Simulation summary

When TaV2Si6 (space group C222) is calculated with DFT-PBEsol, the unit cell volume is 236.4 Å³ and the number of atoms in the cell is 18.